crystal, space group, method, mean free-carrier plasma frequency ω_pl [eV]
Pr3Pt2, R-3, "r²SCAN+rVV10, from the Fermi surface", 2.11